First-principles data

tetragonal Sc2AuIn in P4/mmm, under an applied pressure of 0.5 GPa | DFT (LDA) | volume per atom 19 Å^3/atom
trigonal Ga3B3As4Sb2 in P3m1, biaxial ε∥ = -1.2%, (0001) plane | PET-MAD-S 1.6 (machine-learned potential) | volume per atom 19 Å^3/atom
monoclinic Co4Sc3GaCr4O16 in P2 | DFT-r2SCAN | volume per atom 11 Å^3/atom
hexagonal W3Te2Se4 in P-6m2 | r²SCAN+rVV10 | volume per atom 23 Å^3/atom
Ag2(BF4)F2 in Pmc21 | DFT-r2SCAN | volume per atom 15 Å^3/atom
tetragonal K2HgGeO4 in I-4 | DFT-r2SCAN | volume per atom 17 Å^3/atom
Na4CeAc3S8 in R-3m | r²SCAN+rVV10 | volume per atom 26 Å^3/atom
trigonal TaV5 in P-3m1 | DFT-r2SCAN | volume per atom 14 Å^3/atom